DFT results

Compound	Symmetry	Functional	Remark	Result
zincblende CdTe	F-43m	GGA-PBEsol	-	unit cell volume 273.3 Å³; number of formula units Z 4; volume per atom 34.16 Å³
monoclinic RbPuVS4	P21/m	r²SCAN+rVV10	-	cell volume 359.9 Å³; number of atoms in the cell 14; volume per atom 25.71 Å³
hexagonal PtAl	P63/mmc	r²SCAN	-	unit cell volume (4 atoms) 66.44 Å³; volume per atom 16.61 Å³
Mn4Ru2SiGe	P-4m2	GGA-PBEsol	doubtful	cell volume 96.29 Å³; number of formula units Z 1
cubic NbGe	P213	PET-OMAD-S (machine-learned potential)	-	unit cell volume 132.4 Å³; number of formula units Z 4
monoclinic BaNbO(IO3)5	Cc	r²SCAN	-	unit cell volume 1455 Å³; number of atoms in the cell 92; volume per atom 15.81 Å³
calcite-type VBO3	-	MS2	-	unit-cell volume (hexagonal axes, Z = 6) 269.1 Å³
monoclinic Mg3Zn5O8	Cm	PET-OMat-S+D3(BJ) (machine-learned potential)	-	cell volume 385.4 Å³; number of formula units Z 2; volume per atom 12.04 Å³
double perovskite Ca3ReO6	-	r²SCAN	-	unit cell volume (20 atoms) 255.4 Å³
monoclinic InGeO3	C2/m	r²SCAN	-	unit cell volume 266.8 Å³; number of formula units Z 4
rhombohedral PbTiO3	R3m	MACE-MPA-0 (machine-learned potential)	-	cell volume (hexagonal axes, 15 atoms) 195.3 Å³
monoclinic Rb2PdI6	C2/m	r²SCAN+rVV10	-	volume of the conventional unit cell 770.6 Å³; number of formula units Z 2
rhombohedral ordered Zr0.5Ti0.5O2	R-3m	GGA-PBEsol	-	volume of the conventional unit cell (hexagonal axes, 18 atoms) 179.5 Å³
hexagonal MgNi2Al	P63/mmc	LAK	-	cell volume (8 atoms) 113.6 Å³; volume per atom 14.20 Å³
monoclinic V3Zn6Al2Ga	C2/m	LDA	-	conventional cell volume 315.1 Å³; number of atoms in the cell 24
TiRhCuSn	F-43m	PET-MAD-S 1.6 (machine-learned potential)	-	volume of the conventional unit cell (16 atoms) 245.7 Å³
Ca3NSb	Pm-3m	MACE-MPA-0 (machine-learned potential)	-	unit-cell volume 115.4 Å³; number of atoms in the cell 5
orthorhombic HfCuSi	Pnma	r²SCAN	-	volume of the unit cell 179.3 Å³; number of formula units Z 4
hexagonal KZnHTe	P63mc	r²SCAN+rVV10	-	volume of the conventional unit cell 196.4 Å³; number of formula units Z 2
monoclinic Pb4Se2STe	Cm	vdW-DF3-opt2	-	volume of the unit cell 475.2 Å³; number of formula units Z 2
Ba6Gd2W3O18	R-3m	r²SCAN	-	unit cell volume (hexagonal axes) 1309 Å³; number of atoms in the cell 87
BaCaZn2Al2	P-3m1	AM05	-	unit cell volume 147.1 Å³; number of formula units Z 1
tetragonal In2PoS4	I4/m	r²SCAN+rVV10	-	volume of the conventional unit cell 368.9 Å³; number of formula units Z 2
triclinic C5H6N3Br	P-1	r²SCAN+rVV10	-	cell volume 321.9 Å³; number of atoms in the cell 30
orthorhombic LaAgO3	Ama2	r²SCAN	-	volume of the conventional unit cell (20 atoms) 300.2 Å³
orthorhombic ordered In1.5Al0.5Cl3	Cmc21	r²SCAN+rVV10	-	conventional cell volume 1244 Å³; number of atoms in the cell 40; volume per atom 31.10 Å³
chalcopyrite CdSiAs2	I-42d	LDA	-	unit cell volume 374.2 Å³; number of atoms in the cell 16; volume per atom 23.39 Å³
rhombohedral Tl2PbGeBr6	R3	SevenNet-l3i5 (machine-learned potential)	-	conventional cell volume (hexagonal axes) 1232 Å³; number of formula units Z 3
cubic Tl6NbAsSe8	P-43m	PET-OMAD-S (machine-learned potential)	-	cell volume V 464.3 Å³; number of formula units Z 1; volume per atom 29.02 Å³
cubic AlP	-	PET-OMAD-S (machine-learned potential)	-	unit cell volume (8 atoms) 163.7 Å³
antifluorite Li2Se	Fm-3m	BEEF-vdW	-	unit cell volume 218.2 Å³; number of atoms in the cell 12; volume per atom 18.18 Å³
tetragonal LuOBr	P4/nmm	SevenNet-l3i5+D3(BJ) (machine-learned potential)	-	cell volume (Z = 2) 116.9 Å³